Simulation summary

Ag2In2GeSe6 (Cc) by SCAN -> cell volume V 1170 Å³, number of formula units Z 4
1T-S$_{2}$Zr (P-3m1) by HSE06+D3 -> unit-cell volume (3 atoms) 64.14 Å³, volume per atom 21.38 Å³
BC$_{3}$Y$_{2}$ (Imm2) by r²SCAN -> volume of the unit cell 123.1 Å³, number of formula units Z 2, volume per atom 10.25 Å³
CFeLa (C2/m) by r²SCAN -> volume of the unit cell 211.2 Å³, number of formula units Z 4
INU (P4/nmm) by r2SCAN+D3(BJ) -> volume of the conventional unit cell (6 atoms) 144.4 Å³
CuHg$_{2}$Sn (Fm-3m) by rev-vdW-DF2 -> unit-cell volume 360.0 Å³, number of formula units Z 4
BiMnF6 (P21/c) by r2SCAN+U+rVV10 -> volume of the conventional unit cell (Z = 8) 842.9 Å³
Ag$_{6}$Mn$_{2}$Pd$_{3}$ (C2/m) by r²SCAN -> cell volume 356.9 Å³, number of atoms in the cell 22
Al$_{2}$BiO$_{6}$Ti (R3) by MACE-MPA-0 (machine-learned potential) -> volume of the unit cell (hexagonal axes) 321.5 Å³, number of atoms in the cell 30
Ga$_{9}$In$_{3}$S$_{9}$Se$_{2}$Te (P31m) by PBE+D3(BJ) -> volume of the unit cell 576.9 Å³, number of formula units Z 1
In$_{4}$P$_{3}$Sb (Pmm2) by HSE -> cell volume 222.2 Å³, number of formula units Z 1
BiLiO$_{3}$ (R3c) by MACE-MPA-0 (machine-learned potential) -> conventional cell volume (hexagonal axes, 30 atoms) 363.3 Å³
O$_{5}$SiW (I4mm) by r2SCAN+D3(BJ) -> unit cell volume (Z = 2) 204.0 Å³
BaNi2F6 (P4/m) by r2SCAN+U -> conventional cell volume 624.6 Å³, number of atoms in the cell 45
C$_{42}$H$_{24}$N$_{16}$O$_{2}$ (P-1) by r2SCAN+D3(BJ) -> cell volume (Z = 1) 879.1 Å³
K$_{8}$S$_{3}$Se (Pm-3m) by GGA-PBE -> cell volume 428.3 Å³, number of formula units Z 1
Pd$_{2}$PtSc (P4/mmm) by HISS -> unit cell volume (Z = 1) 62.77 Å³, volume per atom 15.69 Å³
LiCd2AlSe4 (I-4) by r²SCAN -> unit cell volume 411.2 Å³, number of formula units Z 2, volume per atom 25.70 Å³
LiPbTb (F-43m) by GGA-PBEsol -> volume of the conventional unit cell 290.1 Å³, number of formula units Z 4
Er$_{3}$GaNiS$_{7}$ (P6$_{3}$) by GGA-PBE -> unit cell volume 480.2 Å³, number of formula units Z 2, volume per atom 20.01 Å³
Al$_{4}$AsP$_{3}$ (P-43m) by r²SCAN -> conventional cell volume 168.4 Å³, number of formula units Z 1
AuLaTe2 (R-3m) by SevenNet-0 (machine-learned potential) -> cell volume (hexagonal axes, 12 atoms) 360.4 Å³, volume per atom 30.04 Å³
GaNiV (P6$_{3}$/mmc) by GGA-PBEsol -> cell volume 74.22 Å³, number of formula units Z 2, volume per atom 12.37 Å³
O$_{8}$SiTi$_{3}$ (Immm) by GGA-PBEsol -> volume of the unit cell (24 atoms) 233.0 Å³